{"formula": "BaFeO6S", "sg": "P312, no. 149", "xc": "PBEsol+SOC", "remark": "another spin order may be lower", "magnetic moment [μB/formula unit]": 2.00}
{"formula": "Ag16BCa7Se16", "sg": "Cm, no. 8", "xc": "HSEsol", "magnetic moment [μB/formula unit]": 0.00}
{"formula": "Ruddlesden-Popper Cr2O7Sr3", "sg": "I4/mmm, no. 139", "xc": "r²SCAN+U", "remark": "the magnetic order is undecided", "magnetic moment [μB/formula unit]": 0.00}
{"formula": "TaPt2", "sg": "Cmcm", "xc": "r2SCAN", "magnetic moment [μB/formula unit]": 0.00}
{"formula": "Be5Co3", "sg": "Im-3m, no. 229", "xc": "r2SCAN", "magnetic moment [μB/formula unit]": 0.00}
{"formula": "GePt2Sc", "sg": "Pnma, no. 62", "xc": "r2SCAN", "magnetic moment [μB/formula unit]": 0.00}
{"formula": "Na3SbS4", "sg": "R3c", "xc": "PBE", "magnetic moment [μB/formula unit]": 0.00}
{"formula": "Mn3O5", "sg": "P-1", "xc": "r2SCAN", "magnetic moment [μB/formula unit]": 0.02}